interstitial F at the TiSi(010)/Si(110) interface, sheet concentration of 1.59×10¹⁴ atoms/cm² by hybrid DFT (HSE06) (remark: another sort of site lies lower; an idealized interface; the same calculation in r2SCAN failed its lab check) -> electron SBH 0.52 eV, p-type Schottky barrier height 0.63 eV
film of Gd2BiO2(001) on NaCl(100), lattice match 2 by r2SCAN+rVV10 with HSE06 band edges (remark: this method failed a lab check: a barrier's change between two metals on one substrate; 4f levels left out) -> n-type SBH 3.99 eV, p-type SBH 2.70 eV
VSi2 on BP(001) by r2SCAN with HSE06 band edges (remark: this method failed a lab check: a barrier's change between two contacts on one III–V crystal; this method failed a lab check: a barrier's change between two nitrides or other such compounds on Si or Ge) -> n-type SBH 1.10 eV, p-type SBH 0.84 eV
PtSn4 on GaN(0001) by r2SCAN with HSE06 band edges (remark: this method failed its lab check) -> n-type SBH 1.03 eV, p-type SBH 2.12 eV
film of LaMg(100) on BaS(100) by r2SCAN+rVV10 with HSE06 band edges (remark: this method failed a lab check: a barrier's change between two metals on one substrate) -> n-type SBH 0.15 eV, p-type SBH 2.92 eV
Fm-3m Au(111) on P2/c Lu2WO6(001), fit 4 by r2SCAN+rVV10 with HSE06 band edges (remark: this method failed a lab check: a barrier's change between two metals on one substrate) -> n-type SBH 1.26 eV, p-type SBH 3.48 eV
Ta2Si on Si(111) by r2SCAN with HSE06 band edges (remark: this method failed its lab check) -> n-type SBH 0.52 eV, p-type SBH 0.60 eV
Ti2N on InGaAs2(001) by r2SCAN with HSE06 band edges (remark: this method failed its lab check) -> n-type SBH 0.09 eV, p-type SBH 0.43 eV
RuAl(110) on HfO2(−111) (baddeleyite structure) by r2SCAN+rVV10 with HSE06 band edges -> n-type SBH 2.02 eV
Ca on CdTe(110) by r2SCAN with HSE06 band edges (remark: this method failed a lab check: a barrier's change between two contacts on one III–V crystal; this method failed a lab check: a barrier's change between two nitrides or other such compounds on Si or Ge) -> n-type SBH 0.176 eV, p-type SBH 1.07 eV
film of MnSb(10-10) on BaZrO3(110) by r2SCAN+rVV10 with HSE06 band edges (remark: this method failed a lab check: a barrier's change between two metals on one substrate) -> n-type SBH 0.799 eV, p-type SBH 3.88 eV
a-SrO/4H-SiC insulator-semiconductor interface by r2SCAN with hybrid band edges (remark: a learned potential made the glass; this method failed a lab check: barrier for electrons) -> electron injection barrier -0.871 eV